Formula, Functional, Remark, Thermal conductivity at 100 K [W m-1 K-1], Thermal conductivity at 150 K [W m-1 K-1], Thermal conductivity at 200 K [W m-1 K-1], Thermal conductivity at 250 K [W m-1 K-1], Thermal conductivity at 400 K [W m-1 K-1], Thermal conductivity at 500 K [W m-1 K-1]
amorphous Mo61Cu23Al16, r2SCAN, a learned potential made the glass; some cells are partly ordered; this method failed its lab check, 2.22, 3.14, 4.02, 4.88, 7.48, 9.25